Compound, Space group, Functional, Remark, Result
Ag3TaTe4 (silver tantalum telluride), P-43m, r²SCAN+rVV10 and r²SCAN, signs depend on the cell's orientation, piezoelectric tensor component e14 -0.11 C m⁻²
VP2S6, P1, r²SCAN+rVV10 and HSE06, signs depend on the cell's orientation, piezoelectric tensor component e21 -0.16 C m⁻²; piezoelectric tensor component e22 -0.11 C m⁻²; piezoelectric tensor component e23 0.00 C m⁻²; piezoelectric tensor component e24 0.06 C m⁻²; piezoelectric tensor component e25 -0.08 C m⁻²; piezoelectric tensor component e26 0.02 C m⁻²
Zn2SnSiN4, Pmn21, DFT (r2SCAN), signs depend on the cell's orientation, piezoelectric tensor component e15 -0.36 C m⁻²; piezoelectric tensor component e24 -0.39 C m⁻²; piezoelectric tensor component e31 -0.54 C m⁻²; piezoelectric tensor component e32 -0.51 C m⁻²; piezoelectric tensor component e33 0.88 C m⁻²
ordered Ga0.75Al0.25P, P-43m, DFT (r2SCAN), signs depend on the cell's orientation, piezoelectric tensor component e14 -0.10 C m⁻²
BaSrMgAs2, Cmc21, r²SCAN+rVV10 and r²SCAN, signs depend on the cell's orientation, piezoelectric tensor component e15 0.06 C m⁻²; piezoelectric tensor component e24 0.29 C m⁻²; piezoelectric tensor component e31 -0.03 C m⁻²; piezoelectric tensor component e32 0.46 C m⁻²; piezoelectric tensor component e33 -0.61 C m⁻²
K3V5O14 (potassium vanadium oxide), P31m, DFT (r2SCAN), signs depend on the cell's orientation, piezoelectric tensor component e11 0.11 C m⁻²; piezoelectric tensor component e15 0.60 C m⁻²; piezoelectric tensor component e31 0.17 C m⁻²; piezoelectric tensor component e33 0.44 C m⁻²
half-Heusler RhZrSb, -, DFT (r2SCAN), signs depend on the cell's orientation, piezoelectric tensor component e14 -0.32 C m⁻²
Bi2CoAlO6 (bismuth cobalt aluminum oxide), R3, r²SCAN+U, signs depend on the cell's orientation, piezoelectric tensor component e11 0.05 C m⁻²; piezoelectric tensor component e14 -0.17 C m⁻²; piezoelectric tensor component e15 3.32 C m⁻²; piezoelectric tensor component e22 1.23 C m⁻²; piezoelectric tensor component e31 1.94 C m⁻²; piezoelectric tensor component e33 4.28 C m⁻²
GaAlS3 (gallium aluminum sulfide), Cc, DFT (r2SCAN), signs depend on the cell's orientation, piezoelectric tensor component e11 -0.13 C m⁻²; piezoelectric tensor component e12 -0.10 C m⁻²; piezoelectric tensor component e13 0.07 C m⁻²; piezoelectric tensor component e15 -0.11 C m⁻²; piezoelectric tensor component e24 -0.14 C m⁻²; piezoelectric tensor component e26 -0.04 C m⁻²
Cu6ZrWS8, F-43m, DFT (r2SCAN), signs depend on the cell's orientation, piezoelectric tensor component e14 0.12 C m⁻²